Calculated properties

crystal & space group & case & theory & remark & result \\
\hline
NbCo4Al5 & P4/mmm & (110) surface, 6.0 Å film & GGA-PBEsol & - & density of states within about 0.2 eV of the Fermi energy 0.908 states/eV per atom \\
ScZr₂MgN & P4/mmm & on the lattice of ScZr2ZnN & r2SCAN meta-GGA & - & frequency of the lowest Γ-point optical mode (negative values denote imaginary frequencies) 193.2 1/cm \\
dicesium nickel ferrocyanide (Cs₂NiFe(CN)₆) & Fm-3m & - & r2SCAN meta-GGA & - & ω_max 2198 1/cm; average phonon wavenumber 529 1/cm; first-moment Debye temperature 1015 K; largest phonon band gap 1504 1/cm; energy of zero-point lattice vibrations 98.4 meV per atom; heat capacity per unit mass at constant volume and 298 K 0.529 kJ/(kg K) \\
BaCaPd8B2 & P6/mmm & - & r2SCAN meta-GGA & - & B0 123 GPa \\
Rb₂K₃NaO₂Te & Pmm2 & - & DFT-LDA & doubtful: it includes the strain energy of another functional's geometry & formation energy per atom -1.15 eV atom⁻¹ \\
Cs₂(SH)I & P2₁/m & substitutional chlorine impurity at the sulfur site & the study of a defect in HSE06 (with r²SCAN+rVV10's lattice and size correction) & - & acceptor transition level of the defect above the valence band maximum (HSE06) 2.63 eV; min(ET − EV, EC − ET) for the deepest defect level in HSE06 1.91 eV; dopant donor level below the CBM (HSE06) 1.91 eV \\
Ba2In3Sn & Cm & - & r2SCAN meta-GGA & - & density of states within about 0.2 eV of the Fermi energy 0.387 states/eV per atom; Drude plasma energy ħω_p averaged over directions 2.325 eV; mean ρ0 × λ over crystal directions 41.68 10⁻¹⁶ Ω m² \\
MgCoFe₂B & P4/mmm & - & MGGAC & - & density of states within about 0.2 eV of the Fermi energy 0.826 states/eV per atom; DOS spin polarization near EF -63.83 %; largest local magnetic moment (spin contribution) 2.674 μ_B \\